Computed values

| Crystal | Symmetry | System | Theory | Sommerfeld coefficient γ (r2SCAN, SOC-corrected where applicable) [mJ/(mol K²)] |
|---|---|---|---|---|
| Zn2YBaGe2 | No. 164 | spin-orbit: if heavy | r²SCAN with the coupling to phonons | 14.33 |
| Mo5Si2As | No. 69 | spin-orbit: if heavy | r²SCAN with the coupling to phonons | 32.42 |
| V3Mo2Ru | Cmmm | - | r²SCAN with the coupling to phonons | 9.55 |
| Ba3Nb4O12 | Im-3m | spin-orbit: if heavy | r²SCAN with the coupling to phonons | 10.88 |
| Ni6MgPr12 | No. 204 | - | r²SCAN with the coupling to phonons | 59.14 |
| Ga3LaSr | No. 63 | - | r²SCAN with the coupling to phonons | 9.42 |